| Crystal | Space group | Theory | Result |
|---|---|---|---|
| CaV2O4 | P1 | r²SCAN+U shifted to the HSE06 gap | refractive index at long wavelengths 2.05; electronic permittivity 4.20; refractive index at 589 nm 2.15; birefringence at long wavelengths 0.050; birefringence at 589 nm 0.074; onset of direct absorption at 1 per μm 2.52 eV |
| AgAlGeS4 | I-4 | r²SCAN shifted to the HSE06 gap | refractive index at long wavelengths 2.28; electronic permittivity 5.20; refractive index at 589 nm 2.38; birefringence at long wavelengths 0.052; birefringence at 589 nm 0.051; Abbe number 17 |
| KTlCuCl3 | Cmcm | r²SCAN+rVV10 shifted to the HSE06 gap | refractive index at long wavelengths 1.93; electronic permittivity 3.74; refractive index at 589 nm 1.99; birefringence at long wavelengths 0.013; birefringence at 589 nm 0.025; Abbe number 20 |
| InSnS3 | P-31m | r²SCAN+rVV10 shifted to the HSE06 gap | refractive index at long wavelengths 2.75; electronic permittivity 7.57; refractive index at 589 nm 3.31; birefringence at long wavelengths 0.318; birefringence at 589 nm 0.432; onset of direct absorption at 1 per μm 2.03 eV |
| Pb3Zr2TiO9 | Cm | r²SCAN shifted to the HSE06 gap | refractive index at long wavelengths 2.33; electronic permittivity 5.43; refractive index at 589 nm 2.41; birefringence at long wavelengths 0.040; birefringence at 589 nm 0.047; Abbe number 22 |
| CeRhTe | F-43m | r²SCAN shifted to the HSE06 gap | refractive index at long wavelengths 3.70; electronic permittivity 13.7; refractive index at 589 nm 4.00; onset of direct absorption at 1 per μm 1.52 eV; calculated onset above band gap 0.26 eV; onset of direct absorption at 10 per μm 1.52 eV |
| Y3OsO7 | C2221 | r²SCAN shifted to the HSE06 gap | refractive index at long wavelengths 2.16; electronic permittivity 4.66; refractive index at 589 nm 2.27; birefringence at long wavelengths 0.017; birefringence at 589 nm 0.050; onset of direct absorption at 1 per μm 2.60 eV |
| K2Fe(SeO4)2·2H2O | P-1 | r²SCAN+U shifted to the HSE06 gap | refractive index at long wavelengths 1.66; electronic permittivity 2.75; refractive index at 589 nm 1.68; birefringence at long wavelengths 0.039; birefringence at 589 nm 0.045; Abbe number 42 |